Formula & Space group & Theory & Cell volume (26 atoms) [Å³] \\
\hline
C4H12F4O2Te2Sn2 & P-1, #2 & vdW-DF3-opt1 & 315.4 \\